{"compound": "hexagonal CuPdY", "space_group": "P-6m2", "method": "r2SCAN", "zz component of the Cu electric-field-gradient tensor in its principal axis system [×10²¹ V/m²]": 6.06, "asymmetry parameter of the electric field gradient at Cu": 0.00, "Cu quadrupolar coupling constant CQ (absolute value) [MHz]": 32.2, "highest pure quadrupole resonance frequency of copper [MHz]": 16.1}
{"compound": "TiMo8", "space_group": "I4/mmm", "method": "r2SCAN", "zz component of the Ti electric-field-gradient tensor in its principal axis system [×10²¹ V/m²]": -0.57, "asymmetry parameter of the electric field gradient at Ti": 0.00, "Ti quadrupolar coupling constant CQ (absolute value) [MHz]": 3.38, "highest pure quadrupole resonance frequency of titanium [MHz]": 0.725}
{"compound": "InCmCl6", "space_group": "C2", "method": "r2SCAN+rVV10", "zz component of the In electric-field-gradient tensor in its principal axis system [×10²¹ V/m²]": -1.02, "asymmetry parameter of the electric field gradient at In": 0.20, "In quadrupolar coupling constant CQ (absolute value) [MHz]": 19.0, "highest pure quadrupole resonance frequency of indium [MHz]": 3.16}
{"compound": "orthorhombic CrAgGeS3", "space_group": "Cmcm", "method": "r2SCAN", "zz component of the Ag electric-field-gradient tensor in its principal axis system [×10²¹ V/m²]": -15.3, "asymmetry parameter of the electric field gradient at Ag": 0.12, "zz component of the Cr electric-field-gradient tensor in its principal axis system [×10²¹ V/m²]": 5.72, "asymmetry parameter of the electric field gradient at Cr": 0.19, "Cr quadrupolar coupling constant CQ (absolute value) [MHz]": 20.7, "highest pure quadrupole resonance frequency of chromium [MHz]": 10.4}
{"compound": "Nb2Ni2GeSi", "space_group": "Pmc21", "method": "r2SCAN", "zz component of the Ge electric-field-gradient tensor in its principal axis system [×10²¹ V/m²]": 5.15, "asymmetry parameter of the electric field gradient at Ge": 0.03, "Ge quadrupolar coupling constant CQ (absolute value) [MHz]": 24.4, "highest pure quadrupole resonance frequency of germanium [MHz]": 4.07, "zz component of the Si electric-field-gradient tensor in its principal axis system [×10²¹ V/m²]": 1.56, "asymmetry parameter of the electric field gradient at Si": 0.08}
{"compound": "trigonal AlSiSe3", "space_group": "P-31m", "method": "r2SCAN+rVV10", "zz component of the Se electric-field-gradient tensor in its principal axis system [×10²¹ V/m²]": 21.6, "asymmetry parameter of the electric field gradient at Se": 0.24}
{"compound": "triclinic AgNiSO4F", "space_group": "P-1", "method": "r2SCAN+U", "zz component of the Ag electric-field-gradient tensor in its principal axis system [×10²¹ V/m²]": 7.46, "asymmetry parameter of the electric field gradient at Ag": 0.84, "zz component of the S electric-field-gradient tensor in its principal axis system [×10²¹ V/m²]": -0.84, "asymmetry parameter of the electric field gradient at S": 0.54, "S quadrupolar coupling constant CQ (absolute value) [MHz]": 1.41, "highest pure quadrupole resonance frequency of sulfur [MHz]": 0.741}
{"compound": "orthorhombic PbAgNaBr4", "space_group": "Imma", "method": "r2SCAN+rVV10", "zz component of the Na electric-field-gradient tensor in its principal axis system [×10²¹ V/m²]": 0.28, "asymmetry parameter of the electric field gradient at Na": 0.23, "Na quadrupolar coupling constant CQ (absolute value) [MHz]": 0.692, "highest pure quadrupole resonance frequency of sodium [MHz]": 0.349, "zz component of the Ag electric-field-gradient tensor in its principal axis system [×10²¹ V/m²]": -5.19, "asymmetry parameter of the electric field gradient at Ag": 0.30}